DFT results

Q: What does r2SCAN give for GaAu₂SrSi in P4/nmm, tetragonal?
A: The magnetization M is 0.0 μB/atom.

Q: What does PBE give for LiAuO2 in Pmna?
A: The magnetization M is 0.0 μB/atom.

Task: estimate the r²SCAN+rVV10 result for V₂SrTl₄O₈ in I4₁/a, tetragonal.
Answer: magnetization M 0.0 μB/atom

Task: estimate the r2SCAN result for GdPdAl3 in I4mm.
Answer: magnetization M 0.0 μB/atom